{"formula": "beta-silver bismuth diselenide", "xc": "MN12-L", "median photon energy hν for optical transitions [eV]": 2.669}